Computed values

Te3Se [P4/mmm]; r2SCAN+rVV10; volume: 29 Å³/atom